crystal, space group, case, theory, density of states N(E) averaged over approximately EF ± 0.4 eV [states/eV per atom]
Au2Cu, Fmmm, I4mm ordered phase, WC, 0.288